PBEsol gives NbBiCa$_{2}$O$_{6}$ in C2/m, #12 a volume of the conventional unit cell (20 atoms) of 275.4 Å³.
r²SCAN predicts that Na3Sc8Zr3S16 in R3m has a volume of the conventional unit cell (hexagonal axes, 90 atoms) of 1778 Å³.
r²SCAN gives CsRb2TcO4 in I-42m a volume of the conventional unit cell of 347.5 Å³ and a number of formula units Z of 2.
r2SCAN+U predicts that Rh$_{2}$BeO$_{4}$ in Pnma, #62 has a volume of the conventional unit cell (28 atoms) of 270.8 Å³.
r²SCAN gives CaB2O4 in Pbcn a volume of the conventional unit cell of 307.7 Å³ and a number of formula units Z of 4.
LAK gives Ga$_{2}$ZnTe$_{4}$ in P$\bar{4}$2m, #111 a volume of the conventional unit cell (Z = 1) of 227.3 Å³.
PET-OMat-S (machine-learned potential) predicts that FeNi in P4/mmm, #123 has a volume of the conventional unit cell of 67.40 Å³, a number of atoms in the cell of 6 and a volume per atom of 11.23 Å³.
r2SCAN+rVV10 gives Sn$_{2}$MnTe$_{3}$ in Pnma, #62 a volume of the conventional unit cell (24 atoms) of 768.2 Å³ and a volume per atom of 32.01 Å³.
r²SCAN predicts that Tb4Zr2N5 in R-3m has a volume of the conventional unit cell (hexagonal axes) of 504.6 Å³, a number of atoms in the cell of 33 and a volume per atom of 15.29 Å³.
r²SCAN gives Ca7Ni4Sn13 in P4/m a volume of the conventional unit cell of 576.2 Å³, a number of formula units Z of 1 and a volume per atom of 24.01 Å³.
r²SCAN predicts that Y$_{3}$CO in C2, #5 has a volume of the conventional unit cell of 376.8 Å³ and a number of formula units Z of 4.
rev-vdW-DF2 predicts that Al$_{2}$Si$_{2}$O$_{7}$ in C2/m, #12 has a volume of the conventional unit cell (Z = 2) of 218.2 Å³.
PBE+D3(BJ) predicts that Sn$_{2}$STe$_{3}$ in P2/m, #10 has a volume of the conventional unit cell of 338.4 Å³ and a number of formula units Z of 2.
PBE predicts that AlLiZn in P4mm, #99 has a volume of the conventional unit cell (Z = 1) of 51.77 Å³.
MACE-MPA-0 (machine-learned potential) predicts that Pb$_{4}$AuRh in I422, #97 has a volume of the conventional unit cell (12 atoms) of 296.0 Å³ and a volume per atom of 24.67 Å³.
PET-OMat-S (machine-learned potential) gives Au$_{2}$PbBaAs$_{2}$ in P$\bar{3}$m1, #164 a volume of the conventional unit cell (6 atoms) of 157.6 Å³.